First-principles data

Q: What does r2SCAN+D3(BJ) give for Al4GaSb5 in R3m?
A: The unit-cell volume (hexagonal axes) is 867.4 Å³ and the number of formula units Z is 3.

Task: estimate the r2SCAN+rVV10 result for VTi2KO6 in Cmcm.
Answer: unit-cell volume (Z = 4) 523.2 Å³

Task: estimate the DFT (r2SCAN) result for La4O in Pm-3m.
Answer: unit-cell volume (5 atoms) 140.7 Å³ and volume per atom 28.15 Å³

Q: What does GAM give for Ni3Cr in P4/mmm?
A: The unit-cell volume (Z = 1) is 43.76 Å³ and the volume per atom is 10.94 Å³.

Q: What does DFT-PBEsol give for MoMg in Pm-3m?
A: The unit-cell volume is 33.02 Å³ and the number of formula units Z is 1.

Q: What does r2SCAN+rVV10 give for Re6TlSe8Cl3 in P-1?
A: The unit-cell volume is 829.8 Å³ and the number of formula units Z is 2.

Task: estimate the DFT (r2SCAN) result for CdK3F7 in Cm.
Answer: unit-cell volume (Z = 2) 404.4 Å³

Task: estimate the PET-OMAD-S (machine-learned potential) result for TiAl3-type Pd3In in I4/mmm.
Answer: unit-cell volume 125.2 Å³ and number of formula units Z 2

Task: estimate the DFT (r2SCAN) result for Mo3Na5S8 in R3m.
Answer: unit-cell volume (hexagonal axes) 869.3 Å³ and number of atoms in the cell 48

Q: What does SevenNet-l3i5 (machine-learned potential) give for MnCaSe3 in I4/m (remark: not the ground state; doubtful: it relaxed to a cell whose proportions differ from the given one's by over 8%)?
A: The unit-cell volume is 454.1 Å³ and the number of atoms in the cell is 20.

Task: estimate the DFT-PBEsol result for ZnCdS2 in P3m1.
Answer: unit-cell volume 87.20 Å³, number of formula units Z 1 and volume per atom 21.80 Å³

Task: estimate the DFT (r2SCAN) result for GaZn2Ba2Ge in Pmmn.
Answer: unit-cell volume (Z = 2) 340.1 Å³